Simulation summary

Hg in Mo at 650 K was studied in r²SCAN, where its Gibbs energy of GB segregation equals -1.283 eV, its grain boundary segregation energy for the lowest-energy site equals -1.574 eV and its solute relaxation volume equals 3.710 Å³.